When HfSb2 [I4/mcm] is calculated with vdW-DF-C09, the cell volume V (Z = 4) is 284.1 Å³.
We ran HSE06 on CoPt2Cu [Pmmm] and found that its volume of the conventional unit cell (Z = 1) is 55.44 Å³ and its volume per atom is 13.86 Å³.
We ran r2SCAN on CsHPo [Amm2, no. 38] and found that its volume of the conventional unit cell (12 atoms) is 451.7 Å³ and its volume per atom is 37.65 Å³.
When GaB₂N₃ [P3m1, no. 156] is calculated with MACE-MPA-0 (machine-learned potential), the unit-cell volume is 45.60 Å³ and the number of atoms in the cell is 6.
We ran r²SCAN+rVV10 on CuAuTe₄ [P2/c, no. 13] and found that its unit cell volume is 322.0 Å³ and its number of formula units Z is 2.
We ran r²SCAN+rVV10 on CoSb₂Te₅ [P3, no. 143] and found that its cell volume is 1910 Å³ and its number of atoms in the cell is 64.
When CsAu2F3 [Immm] is calculated with HSE06 (remark: doubtful: it relaxed to a cell whose proportions differ from the given one's by over 8%), the cell volume V (Z = 2) is 283.5 Å³.
When Ag₂CdGeTe₄ [I4̄, no. 82] is calculated with HSE06, the conventional cell volume (16 atoms) is 520.2 Å³ and the volume per atom is 32.51 Å³.
We ran r2SCAN on Co₂PtTe₆ [P3̄1m, no. 162] and found that its unit cell volume is 217.5 Å³ and its number of atoms in the cell is 9.
We ran r2SCAN on Gd8Lu7ScO24 [P-1] and found that its unit-cell volume is 543.6 Å³ and its number of formula units Z is 1.
We ran OFR2 on NbNiGe [P4/nmm] and found that its conventional cell volume (6 atoms) is 84.53 Å³ and its volume per atom is 14.09 Å³.
When Cd3SSe2 [P3m1] is calculated with PBEsol, the unit cell volume (12 atoms) is 322.1 Å³.
When In2Se3 [P21/c] is calculated with r²SCAN+rVV10, the conventional cell volume (Z = 4) is 527.8 Å³ and the volume per atom is 26.39 Å³.
We ran HSE06+D3 on η-AuSn₄ [Ccce, no. 68] and found that its conventional cell volume (Z = 4) is 479.0 Å³ and its volume per atom is 23.95 Å³.
We ran r2SCAN on Nb₂PdS₄ [C2/m, no. 12] and found that its unit cell volume (Z = 2) is 248.0 Å³ and its volume per atom is 17.71 Å³.
We ran r2SCAN on MgTi4N5 [Immm] and found that its unit cell volume is 190.4 Å³ and its number of formula units Z is 2.